First-principles data

Task: estimate the r2SCAN+U+rVV10 shifted to the HSE06 gap result for HgMnI2 (space group R-3m).
Answer: refractive index at 589 nm (E ⊥ c) 2.44 and index of refraction for c-polarized light (589 nm) 2.47

Task: estimate the r2SCAN+rVV10 shifted to the HSE06 gap result for C12H14Br2N2O4Zn (space group P-1).
Answer: refractive index at 589 nm for light polarized at 54° to a 1.77, refractive index at 589 nm at 34° to the c axis 1.81 and index of refraction at 589 nm along a principal axis tilted 25° from b 1.88

Task: estimate the r2SCAN shifted to the HSE06 gap with spin–orbit coupling result for CsPbScF6 (space group P312).
Answer: refractive index at 589 nm (E ⊥ c) 1.55 and index of refraction for c-polarized light (589 nm) 1.51

Task: estimate the r2SCAN+rVV10 shifted to the HSE06 gap result for EuMg2Sb2 (space group P-3m1).
Answer: refractive index at 589 nm (E ⊥ c) 2.61 and index of refraction for c-polarized light (589 nm) 3.10

Task: estimate the r2SCAN shifted to the HSE06 gap with spin–orbit coupling result for YBiCu2O2Se2 (space group P4mm).
Answer: refractive index at 589 nm (E ⊥ c) 3.68 and index of refraction for c-polarized light (589 nm) 3.58

Q: What does r2SCAN+U shifted to the HSE06 gap give for MnCrO4 (space group Cmcm)?
A: The refractive index for 589 nm light polarised parallel to the a-axis is 3.11, the refractive index n_b at 589 nm is 2.97 and the index of refraction for c-polarized light (589 nm) is 2.79.

Task: estimate the r2SCAN shifted to the HSE06 gap result for RbLa(SO4)2 (space group P2/c).
Answer: refractive index at 589 nm at 21° to the c axis 1.56, refractive index n_b at 589 nm 1.59 and refractive index at 589 nm for light polarized at 16° to a 1.60

Q: What does r2SCAN+U+rVV10 shifted to the HSE06 gap give for Co2SbBr8 (space group C2/m)?
A: The refractive index at 589 nm at 15° to the c axis is 1.71, the refractive index n_b at 589 nm is 1.88 and the refractive index at 589 nm for light polarized at 16° to a is 2.36.

Task: estimate the r2SCAN shifted to the HSE06 gap result for CaCuSF (space group P4/nmm).
Answer: refractive index at 589 nm (E ⊥ c) 2.41 and index of refraction for c-polarized light (589 nm) 2.29

Task: estimate the r2SCAN+rVV10 shifted to the HSE06 gap result for BiIn2AlS6 (space group C2/c).
Answer: refractive index at 589 nm for light polarized at 36° to a 2.71, refractive index n_b at 589 nm 2.84 and refractive index at 589 nm at 14° to the c axis 2.90

Task: estimate the r2SCAN+U shifted to the HSE06 gap result for SrCr2O4 (space group P2_1/m).
Answer: refractive index at 589 nm normal to the ab plane 2.04, refractive index n_b at 589 nm 2.09 and refractive index for 589 nm light polarised parallel to the a-axis 2.10

Q: What does r2SCAN+U shifted to the HSE06 gap give for Li4CrRhO6 (space group P1)?
A: The index of refraction at 589 nm almost perpendicular to the ab-plane is 2.48, the index of refraction at 589 nm along a principal axis tilted 38° from b is 3.47 and the refractive index at 589 nm for light polarized at 12° to a is 3.21.

Q: What does r2SCAN shifted to the HSE06 gap give for Cs3KOs2O8 (space group P-3m1)?
A: The refractive index at 589 nm (E ⊥ c) is 1.87 and the index of refraction for c-polarized light (589 nm) is 1.92.

Task: estimate the r2SCAN+rVV10 shifted to the HSE06 gap result for C12H28N2O4Pd (space group P-1).
Answer: refractive index at 589 nm for light polarized at 25° to a 1.53, refractive index at 589 nm at 25° to the c axis 1.63 and index of refraction at 589 nm along a principal axis tilted 24° from b 1.67

Task: estimate the r2SCAN+rVV10 shifted to the HSE06 gap result for CsIn2NpI6 (space group R3).
Answer: refractive index at 589 nm (E ⊥ c) 2.14 and index of refraction for c-polarized light (589 nm) 2.15

Q: What does r2SCAN+rVV10 shifted to the HSE06 gap give for Tl4Y3PuSe8 (space group R-3m)?
A: The refractive index at 589 nm (E ⊥ c) is 2.79 and the index of refraction for c-polarized light (589 nm) is 2.82.

Task: estimate the r2SCAN shifted to the HSE06 gap with spin–orbit coupling result for Bi3GaSb2O11 (space group Pc).
Answer: index of refraction at 589 nm almost perpendicular to the ab-plane 2.31, refractive index at 589 nm for light polarized at 10° to a 2.33 and refractive index n_b at 589 nm 2.33

Task: estimate the r2SCAN shifted to the HSE06 gap result for RbNH2SO3 (space group Pbca).
Answer: refractive index for 589 nm light polarised parallel to the a-axis 1.58, refractive index n_b at 589 nm 1.57 and index of refraction for c-polarized light (589 nm) 1.56

Task: estimate the r2SCAN+rVV10 shifted to the HSE06 gap result for PuHICl (space group R3m).
Answer: refractive index at 589 nm (E ⊥ c) 2.16 and index of refraction for c-polarized light (589 nm) 2.07

Task: estimate the r2SCAN shifted to the HSE06 gap result for EuGaTeO6 (space group P312).
Answer: refractive index at 589 nm (E ⊥ c) 1.93 and index of refraction for c-polarized light (589 nm) 1.94

Task: estimate the r2SCAN+rVV10 shifted to the HSE06 gap result for Ga(NO2)(NO3)4 (space group C2).
Answer: refractive index at 589 nm at 53° to the c axis 1.64, refractive index n_b at 589 nm 1.69 and refractive index at 589 nm for light polarized at 10° to a 1.73

Q: What does r2SCAN+rVV10 shifted to the HSE06 gap give for C24H30N6O6S2 (space group P-1)?
A: The index of refraction at 589 nm along a principal axis tilted 22° from b is 1.64, the refractive index at 589 nm for light polarized at 21° to a is 1.89 and the refractive index at 589 nm at 15° to the c axis is 2.11.

Task: estimate the r2SCAN+rVV10 shifted to the HSE06 gap result for FrAuBr3 (space group I4/mmm).
Answer: refractive index at 589 nm (E ⊥ c) 1.28 and index of refraction for c-polarized light (589 nm) 2.30

Task: estimate the r2SCAN+rVV10 shifted to the HSE06 gap result for Sr6AsN2I3 (space group C2/m).
Answer: refractive index for 589 nm light polarised parallel to the a-axis 2.46, refractive index n_b at 589 nm 2.46 and refractive index at 589 nm normal to the ab plane 2.47